Simulation summary

Rb2CsPF6 (R3) by mBEEF → enthalpy of formation -2.65 eV atom⁻¹
LuNiO2 (C2/m) by r²SCAN+U → decomposition energy ΔEd (compound minus competing phases) 313 meV/atom
NpCsSeS (P-3m1) by r²SCAN+rVV10 → E_above_hull 2 meV/atom, cohesive energy 4.73 eV atom⁻¹, calculated density 6.22 g/cm³, DFT+SOC formation energy -1.782 eV atom⁻¹
gamma-DyH3, electrons by r²SCAN+SOC (remark: The undoped crystal's own electrons and holes change the coefficient by 10 μV/K or more up to 10¹⁹ per cm³ at 300 K, up to 10²⁰ at 600 K and up to 10²⁰ at 900 K, and the second set's often at heavier doping and lower temperature too. Those values, of which some even have their sign reversed, hang on the gap, and on giving electrons and holes the same relaxation time. r2SCAN can close a real gap. In the DFT code and without spin-orbit coupling, HSE06 gives these bands a gap of 0.22 eV) → peak thermoelectric power factor per relaxation time at 300 K 2.3 ×10¹⁰ W/(m K² s), peak thermoelectric power factor per relaxation time at 600 K 6.9 ×10¹⁰ W/(m K² s), peak thermoelectric power factor per relaxation time at 900 K 12 ×10¹⁰ W/(m K² s)